Zr2TiGeO8 [Pmmm] was studied in r2SCAN (remark: doubtful: the cell and its end members may not have kept one structure), where its Zr3GeO8–Ti3GeO8 mixing energy (Pmmm endmembers as reference) equals 49.09 meV/atom.